Formula, Space group, Method, Other spins edge below the valence band top [eV], Other spins edge above the conduction band bottom [eV]
orthorhombic KGdFeO₃, Cmcm, r2SCAN+U, 0.33, 0.55
Ag3MnF6, P21/c, r2SCAN+U, 0.51, 0.23